DFT results

When hcp Lu is calculated with PBEsol+U, the unit cell volume (2 atoms) is 55.13 Å³. When NaAlP2Se3S3 in P1 is calculated with r2SCAN+D3(BJ)-ATM, the conventional cell volume is 226.8 Å³, the number of formula units Z is 1 and the volume per atom is 22.68 Å³.